Calculated properties

Task: estimate the r²SCAN result for monoclinic Hg$_2$CuF$_8$ (C2/m, #12).
Answer: maximum copper nuclear quadrupole resonance (NQR) frequency 6.42 MHz

Q: What does r²SCAN give for trigonal Al$_2$Ga$_2$MgSr (P-3m1, #164)?
A: The maximum aluminum nuclear quadrupole resonance (NQR) frequency is 1.64 MHz.

Q: What does r²SCAN give for cubic HfRhSr$_2$O$_6$ (Fm-3m, #225)?
A: The maximum oxygen nuclear quadrupole resonance (NQR) frequency is 1.24 MHz.

Q: What does r²SCAN give for cubic NpSrCs$_2$O$_6$ (Fm-3m, #225)?
A: The maximum oxygen nuclear quadrupole resonance (NQR) frequency is 0.796 MHz.